DFT results

crystal & space group & theory & result \\
\hline
CuCdPdO₄ & Imma & r2SCAN+U & energy above the convex hull 14 meV/atom; theoretical density 6.82 g/cm³ \\
ω-columbium & P6/mmm & DFT (LDA) & min. optical phonon freq. at Γ (imag. as negative) -179.4 cm-1 \\